Computed values

Formula, Space group, Case, Theory, Remark, Result
Cu2MgSiSe2S2, Fmm2, "Cu vacancy, in the growth that favours it most", r2SCAN with HSE06 band edges, -, formation energy with Fermi level at valence band top (charge 0) 1.14 eV; formation energy with Fermi level at valence band top (charge -1) 1.28 eV
indium niobate (InNbO₄), "C2/m, no. 12", "V_In defect, growth conditions giving the lowest defect formation energy", r2SCAN with HSE06 band edges, further charges may be stable, formation energy with Fermi level at valence band top (charge +2) 2.50 eV; formation energy with Fermi level at valence band top (charge +1) 3.56 eV; formation energy with Fermi level at valence band top (charge 0) 5.47 eV; formation energy with Fermi level at valence band top (charge -1) 7.64 eV; formation energy with Fermi level at valence band top (charge -2) 8.97 eV
Be1 N4 Si2 Zn1, "I-4, no. 82", "Zn_Be defect, growth conditions giving the lowest defect formation energy", r2SCAN with HSE06 band edges, further charges may be stable, formation energy with Fermi level at valence band top (charge 0) 0.00 eV
CdAl4As4Se, R3m, "Se vacancy, in the growth that favours it most", r2SCAN with HSE06 band edges, further charges may be stable, formation energy with Fermi level at valence band top (charge +2) 0.42 eV; formation energy with Fermi level at valence band top (charge 0) 1.05 eV; formation energy with Fermi level at valence band top (charge -1) 2.78 eV; formation energy with Fermi level at valence band top (charge -2) 4.68 eV
SrIn2P2, P63/mmc, "S on P's site, in the growth that favours it most", r2SCAN+rVV10 with HSE06 band edges, further charges may be stable, formation energy with Fermi level at valence band top (charge +1) 0.87 eV; formation energy with Fermi level at valence band top (charge -1) 3.03 eV
Al2 Ga1 N3, "Cc, no. 9", "C_N defect, Wyckoff 4a (0.37, 0.41, 0.12), at the chemical potential limit that most favors the defect", r2SCAN with HSE06 band edges, -, formation energy with Fermi level at valence band top (charge +2) 2.74 eV; formation energy with Fermi level at valence band top (charge 0) 3.15 eV; formation energy with Fermi level at valence band top (charge -1) 4.91 eV
YSc3Se6, P21/m, "Br on Se's site, site 2e at 0.45 0.25 0.11, in the growth that favours it most", r2SCAN with HSE06 band edges, -, formation energy with Fermi level at valence band top (charge +1) -1.16 eV; formation energy with Fermi level at valence band top (charge 0) -0.02 eV
Y2OS2, P21/c, "N on S's site, site 4e at 0.42 0.22 0.47, in the growth that favours it most", r2SCAN with HSE06 band edges, -, formation energy with Fermi level at valence band top (charge +3) 0.04 eV; formation energy with Fermi level at valence band top (charge +2) 0.14 eV; formation energy with Fermi level at valence band top (charge +1) 0.69 eV; formation energy with Fermi level at valence band top (charge 0) 2.50 eV; formation energy with Fermi level at valence band top (charge -1) 3.66 eV
Cu1 P10, "P-1, no. 2", "C_P defect, Wyckoff 2i, x = 0.17, y = 0.13, z = 0.01, growth conditions giving the defect its lowest formation energy", r2SCAN+rVV10 with HSE06 band edges, -, formation energy with Fermi level at valence band top (charge 0) 2.41 eV; formation energy with Fermi level at valence band top (charge -1) 2.70 eV
Bi3 O6 Sc1, "R-3, no. 148", "Hᵢ defect, growth conditions giving the lowest defect formation energy", r2SCAN with HSE06 band edges, -, formation energy with Fermi level at valence band top (charge +1) -1.16 eV; formation energy with Fermi level at valence band top (charge -1) 3.84 eV
As1 Cu1 Ga2 S2, "I-4m2, no. 119", "As_S defect, growth conditions giving the lowest defect formation energy", r2SCAN with HSE06 band edges, -, formation energy with Fermi level at valence band top (charge -1) 1.31 eV
ekanite (Ca₂ThSi₈O₂₀), -, "V_Ca defect, growth conditions giving the lowest defect formation energy", r2SCAN with HSE06 band edges, further charges may be stable, formation energy with Fermi level at valence band top (charge -1) 5.68 eV; formation energy with Fermi level at valence band top (charge -2) 8.44 eV
Ba2 Bi1 La1 O6, "C2/m, no. 12", "Mg_La defect, growth conditions giving the lowest defect formation energy", r2SCAN with HSE06 band edges, -, formation energy with Fermi level at valence band top (charge +1) 0.28 eV; formation energy with Fermi level at valence band top (charge -1) 2.68 eV
α-antimony telluride, -, "Sn_Sb defect, growth conditions giving the lowest defect formation energy", r2SCAN+rVV10 with HSE06 band edges, -, formation energy with Fermi level at valence band top (charge 0) -0.01 eV; formation energy with Fermi level at valence band top (charge -1) -0.01 eV
double perovskite Ba₂ScSbO₆, -, "V_Sc defect, growth conditions giving the lowest defect formation energy", r2SCAN with HSE06 band edges, further charges may be stable, formation energy with Fermi level at valence band top (charge +2) 2.80 eV; formation energy with Fermi level at valence band top (charge +1) 3.68 eV; formation energy with Fermi level at valence band top (charge 0) 4.93 eV; formation energy with Fermi level at valence band top (charge -2) 6.93 eV; formation energy with Fermi level at valence band top (charge -3) 8.16 eV
Ca3Ge2P4, P21/c, "interstitial H, in the growth that favours it most", r2SCAN with HSE06 band edges, -, formation energy with Fermi level at valence band top (charge +1) 0.44 eV; formation energy with Fermi level at valence band top (charge -1) 2.67 eV
CuAu-ordered copper indium sulfide, -, "Mg_In defect, growth conditions giving the lowest defect formation energy", r2SCAN with HSE06 band edges, -, formation energy with Fermi level at valence band top (charge 0) 0.82 eV; formation energy with Fermi level at valence band top (charge -1) 0.88 eV
Bi1 Ca2 Ga1 O6, "P2₁/c, no. 14", "V_O defect, 4e site (0.26, 0.7, 0.05), in equilibrium with the decomposition products of the host", r2SCAN with HSE06 band edges, further charges may be stable, formation energy with Fermi level at valence band top (charge +2) -1.84 eV; formation energy with Fermi level at valence band top (charge +1) 0.01 eV; formation energy with Fermi level at valence band top (charge 0) 2.00 eV
Be1 Cd3 S4, "I-42m, no. 121", "In_Cd defect, defect at 4d (0, 0.5, 0.25), synthesis conditions under which it forms most readily", r2SCAN with HSE06 band edges, further charges may be stable, formation energy with Fermi level at valence band top (charge +1) -1.76 eV; formation energy with Fermi level at valence band top (charge -1) 4.00 eV
silver dimolybdate (Ag₂Mo₂O₇), "P-1, no. 2", "V_O defect, 2i, frac. coords. 0.17 0.05 0.67, atomic μ fixed by the host's decomposition phases", r2SCAN with HSE06 band edges, further charges may be stable, formation energy with Fermi level at valence band top (charge +2) -1.15 eV; formation energy with Fermi level at valence band top (charge +1) 0.68 eV
Hf2 N2 O1, "I4/mmm, no. 139", "Hfᵢ defect, growth conditions giving the lowest defect formation energy", r2SCAN with HSE06 band edges, further charges may be stable, formation energy with Fermi level at valence band top (charge +4) -1.83 eV; formation energy with Fermi level at valence band top (charge +3) -1.46 eV; formation energy with Fermi level at valence band top (charge +2) 0.02 eV; formation energy with Fermi level at valence band top (charge +1) 2.90 eV; formation energy with Fermi level at valence band top (charge 0) 5.88 eV
F2 O1 Pt1, "Pca2₁, no. 29", "V_F defect, 4a site (0.15, 0.38, 0.12), in equilibrium with the host's decomposition products", r2SCAN+rVV10 with HSE06 band edges, further charges may be stable, formation energy with Fermi level at valence band top (charge 0) 0.43 eV
N3 Y1 Zn3, "P6₃/mmc, no. 194", "C_N defect, 4f site at fractional coordinates 1/3, 2/3, 0.08, in equilibrium with the competing phases the host would decompose into", r2SCAN with HSE06 band edges, -, formation energy with Fermi level at valence band top (charge 0) 3.90 eV; formation energy with Fermi level at valence band top (charge -1) 3.92 eV
strontium dialuminate (SrAl₄O₇), "C2/c, no. 15", "Ti_Al defect, 8f (0.17, 0.09, 0.79), growth conditions giving the lowest defect formation energy", r2SCAN with HSE06 band edges, -, formation energy with Fermi level at valence band top (charge +1) -2.73 eV; formation energy with Fermi level at valence band top (charge -1) 7.24 eV